{"formula": "Ca2PtCu4Ge3", "sg": "P-4m2", "xc": "r2SCAN", "interband contribution to ε2 at 0.5 eV": 79, "interband contribution to ε2 at 0.75 eV": 57, "interband contribution to ε2 at 1 eV": 32, "interband contribution to ε2 at 1.25 eV": 23, "interband contribution to ε2 at 1.5 eV": 21, "interband contribution to ε2 at 2 eV": 11}
{"formula": "AgPtTe₄", "sg": "P2/m, no. 10", "xc": "r2SCAN+rVV10", "interband contribution to ε2 at 0.5 eV": 74, "interband contribution to ε2 at 0.75 eV": 57, "interband contribution to ε2 at 1 eV": 43, "interband contribution to ε2 at 1.25 eV": 36, "interband contribution to ε2 at 1.5 eV": 32, "interband contribution to ε2 at 2 eV": 26}
{"formula": "SrCu₆Ge₂", "sg": "P4/mmm, no. 123", "xc": "r2SCAN", "interband contribution to ε2 at 3 eV": 7.8, "interband contribution to ε2 at 5 eV": 6.0}
{"formula": "Ca₂RhIr₃As₄", "sg": "P4̄m2, no. 115", "xc": "r2SCAN", "interband contribution to ε2 at 0.5 eV": 57, "interband contribution to ε2 at 0.75 eV": 46, "interband contribution to ε2 at 1 eV": 33, "interband contribution to ε2 at 1.25 eV": 23, "interband contribution to ε2 at 1.5 eV": 23, "interband contribution to ε2 at 2 eV": 14}
{"formula": "SrSeF", "sg": "Immm, no. 71", "xc": "r2SCAN", "interband contribution to ε2 at 3 eV": 2.6, "interband contribution to ε2 at 5 eV": 2.7}
{"formula": "CaYPd₂Si₄", "sg": "Amm2, no. 38", "xc": "r2SCAN", "interband contribution to ε2 at 3 eV": 12, "interband contribution to ε2 at 5 eV": 7.6}
{"formula": "La₄AsTe₂Se", "sg": "P2/m, no. 10", "xc": "r2SCAN+rVV10", "interband contribution to ε2 at 3 eV": 4.2, "interband contribution to ε2 at 5 eV": 8.6}
{"formula": "SrMg₃Pd₂", "sg": "P6/mmm, no. 191", "xc": "r2SCAN", "interband contribution to ε2 at 3 eV": 5.1, "interband contribution to ε2 at 5 eV": 3.1}
{"formula": "Pd₄AgTe", "sg": "P2₁/m, no. 11", "xc": "r2SCAN", "interband contribution to ε2 at 0.5 eV": 74, "interband contribution to ε2 at 0.75 eV": 49, "interband contribution to ε2 at 1 eV": 37, "interband contribution to ε2 at 1.25 eV": 28, "interband contribution to ε2 at 1.5 eV": 25, "interband contribution to ε2 at 2 eV": 17}
{"formula": "Ca₂YSe₃", "sg": "P3̄m1, no. 164", "xc": "r2SCAN+rVV10", "interband contribution to ε2 at 0.5 eV": 0.01, "interband contribution to ε2 at 0.75 eV": 0.03, "interband contribution to ε2 at 1 eV": 13, "interband contribution to ε2 at 1.25 eV": 7.7, "interband contribution to ε2 at 1.5 eV": 2.9, "interband contribution to ε2 at 2 eV": 0.70}
{"formula": "Sc2Co3Ru", "sg": "P63/mmc", "xc": "r2SCAN", "interband contribution to ε2 at 3 eV": 19, "interband contribution to ε2 at 5 eV": 8.5}
{"formula": "Sc₂SiS", "sg": "Cmcm, no. 63", "xc": "r2SCAN", "interband contribution to ε2 at 0.5 eV": 54, "interband contribution to ε2 at 0.75 eV": 29, "interband contribution to ε2 at 1 eV": 19, "interband contribution to ε2 at 1.25 eV": 14, "interband contribution to ε2 at 1.5 eV": 11, "interband contribution to ε2 at 2 eV": 12}